Simulation summary

triclinic niobium selenide Nb2Se9 (P-1, #2), substitutional P on the Se site (PSe), site 2i at 0.08 0.84 0.17 by r2SCAN+rVV10 with HSE06 band edges → zero-phonon transition energy for hole capture by the q = -1 defect 0.83 eV, dFC (hole capture, initial charge state -1) 0.22 eV, avg. phonon energy (h⁺ capture at q = -1) 28 meV, lower bound on the Huang–Rhys factor S for hole capture in charge state -1 7.6, classical barrier for nonradiative hole capture in charge state -1 0.43 eV, luminescence band maximum for radiative capture of a hole by the defect with charge -1 0.61 eV
cubic H1 Na3 O4 Se1 (P-43m, #215) by PBEsol (remark: doubtful) → hole conductivity effective mass (directional harmonic mean) 1.734 m0
BeTe(110) [F-43m]/CuAlSe2(110) [I-42d] heterostructure, lattice match 3 by HSE06 (remark: this method missed its lab check) → valence band offset of BeTe with respect to CuAlSe2 0.67 eV, conduction band offset of BeTe with respect to CuAlSe2 0.75 eV
monoclinic MgSeO3·2H2O (P21/c, #14), (011) face, OH (out of O2H) termination above 2 H, O (out of O2H) and O, from the bulk band edges by r²SCAN → conduction band minimum below the vacuum level 1.2 eV
monoclinic cobalt vanadium sulfide CoVS3 (P21/m, #11) by r2SCAN+rVV10 → elastic constant C11 181 GPa, elastic constant C12 48.8 GPa, elastic constant C13 48.2 GPa, elastic constant C22 200 GPa, elastic constant C23 31.7 GPa, elastic constant C33 121 GPa
beta-trisilicon tetranitride, B–vacancy complex (BSi–VN) by HSE06 (remark: B_Si–v_N(-2) has rearranged away from the named sites) → trap level Et − Ev (0/2-) 4.68 eV, trap depth Ec − Et (0/2-) 1.09 eV
In2AgZn (P4mm) by r²SCAN → volume per atom 21 A^3/atom
monoclinic silver copper selenide AgCuSe2 (P21/c, #14) by r2SCAN+rVV10 → shear modulus of elasticity 17 GPa, Young's modulus E 47 GPa